Calculated properties

1. NbNi4Ag in F-43m: DFT-r2SCAN electric field gradient Vzz at Nb 0.00 ×10²¹ V/m², electric field gradient Vzz at Ni -3.42 ×10²¹ V/m², EFG asymmetry parameter η at the Ni site 0.00, Ni quadrupolar coupling constant CQ (absolute value) 13.4 MHz, highest ν_NQR(Ni) 6.71 MHz, electric field gradient Vzz at Ag 0.00 ×10²¹ V/m²
2. Ta4Co7Ag in R-3m, uniaxial [1-100] strain of -1%: HSEsol electronic DOS in a window of about ±0.4 eV centered on the Fermi energy 0.549 states/eV per atom, electron spin polarization in an energy window around EF 12.81 %, maximum local spin moment 2.098 μB
3. RhZn2Ga in P21/m: PBEsol+DMFT largest long-lived d-shell local moment in the paramagnetic state 0.059 μB, largest unscreened (instantaneous) d-shell local moment 1.092 μB, quasiparticle mass enhancement factor m*/mb 1.058
4. Y2ScN3 in P-3m1: DFT-r2SCAN Y root mean square displacement (1D RMSD) at 0 K 0.033 Å, Sc root mean square displacement (1D RMSD) at 0 K 0.043 Å, N root mean square displacement (1D RMSD) at 0 K 0.055 Å
5. Ti4Nb4Si5Ge3 in Pm: BLYP electronic DOS in a window of about ±0.4 eV centered on the Fermi energy 0.553 states/eV per atom
6. ZrPt in Cmcm, on the r2SCAN structure: RPA (remark: from hcp Zr) E_f -1.1 eV per atom; vs measured: formation enthalpy -190 kJ/mol
7. Rh2BiSb in P-6m2: DFT-r2SCAN electric field gradient Vzz at Rh -3.77 ×10²¹ V/m², EFG asymmetry parameter η at the Rh site 0.00, electric field gradient Vzz at Bi 24.3 ×10²¹ V/m², EFG asymmetry parameter η at the Bi site 0.00, Bi quadrupolar coupling constant CQ (absolute value) 248 MHz, highest ν_NQR(Bi) 41.3 MHz
8. NaBeAs in P63/mmc, valence-band holes: HSE06 + spin-orbit coupling thermopower at 900 K for a doping level of 1e+18 cm⁻³ 648 uV/K, thermopower at 900 K for a doping level of 1e+19 cm⁻³ 451 uV/K, thermopower at 900 K for a doping level of 1e+20 cm⁻³ 265 uV/K, thermopower at 900 K for a doping level of 1e+21 cm⁻³ 126 uV/K
9. ordered Rb0.5Li0.5Te0.5S1.5 in Cmcm: r2SCAN+rVV10 hole effective mass along the c axis 0.11 m0, hole eff. mass (a direction) 0.40 m0, hole effective mass along the b axis 1.1 m0
10. Mg2Cu3S4Te in R3m: DFT-PBEsol theoretical band gap 0.0 eV
11. magnesium heptaboride in Imma: DFT-HSE06 high-frequency relative permittivity 8.17, refractive index (RI) 2.86, refractive index anisotropy (Δn) 0.064, reflectivity below the band gap 0.232, electronic polarizability 10.6 Å³ per formula unit
12. Ba3Rh(BO3)3 in R-3: DFT-r2SCAN electron density-of-states effective mass 11 m0, Nc at 300 K 8.6e+20 cm⁻³, splitting between the lowest and second-lowest conduction bands 0.00 eV, mh* 12 m0, DOS effective mass m*_DOS (holes) 15 m0, hole effective density of states (Nv) at 300 K 1.4e+21 cm⁻³
13. KTcF5 in C2/c: r2SCAN shifted to the HSE06 gap real part of the refractive index for E ∥ c at 589 nm 1.48, refractive index along the b axis at 589 nm 1.50, refractive index at 589 nm normal to the bc plane 1.52
14. YRhAl4Ge2 in R-3m: DFT-r2SCAN G-modulus 54.7 GPa, E 138 GPa, Poisson's ratio ν 0.26, crystallographic density Dx 4.83 g/cm³, bulk modulus −V(∂P/∂V) 96.6 GPa, universal anisotropy index A^U 0.28
15. wurtzite aluminum nitride in P63mc: PET-OMAD-S (machine-learned potential) Hill shear modulus 117.1 GPa, aggregate Young's modulus Y (VRH) 292.2 GPa, elastic modulus C11 370.2 GPa, elastic modulus C12 130.7 GPa, elastic modulus C13 93.87 GPa, elastic modulus C33 362.1 GPa; vs measured: shear modulus 127 GPa (ceramic, hot pressed, 1% porosity), Young's modulus 345 GPa (hexagonal), C11 411 GPa (wurtzite, single crystal, Brillouin scattering), C12 148.5 GPa (single crystal, ultrasonic pulse-echo), C13 99 GPa, C33 389 GPa (wurtzite, 298 K)
16. W7Mo in Im-3m, (100) surface, ending in W3Mo over 4 W: DFT-r2SCAN work function φ 4.0 eV
17. Mn5CoNi in R3m, -2% biaxial strain parallel to (0001): MEAM (force field) V/N 12 Å^3/atom
18. LaAg3Ga2 in C2/m: DFT-r2SCAN E_f -0.3 eV per atom
19. F-43m GaP(110) on Fm-3m MgS(100): r2SCAN+rVV10 work per unit area to separate the interface into two free surfaces 0.58 J/m^2, closest atomic contact across the interface 2.58 Å, interface dipole potential 1.22 eV
20. Fe3Co2Rh in P4/mmm: r2SCAN + spin-orbit coupling Co orbital magnetic moment (spin quantization axis along c) 0.059 μB, Co orbital magnetic moment (spin quantization axis along a) 0.059 μB
21. Mn2Fe7 in P-3m1: DFT-r2SCAN G-modulus 51 GPa
22. LaZrCo2Si2 in P-3m1: MACE-MPA-0 (machine-learned potential) V/N 18 Å^3/atom
23. SrAlTaO5 in C2/c, at 600 K: DFT-r2SCAN force from third-order IFCs as % of that from second-order IFCs at classical thermal displacements 21, 4ph percentage of the scattering rate of heat-carrying modes 18, percent of lattice heat conduction due to interband phonon tunneling 25
24. Mn3Pd5 in P2/m: DFT-PBEsol cell parameter a 5.399 Å, unit-cell parameter b 3.883 Å, lattice parameter c 5.400 Å, crystallographic density Dx 10.23 g/cm³, mean nearest-neighbor separation 2.665 Å, lattice angle β of the conventional cell 92.49 °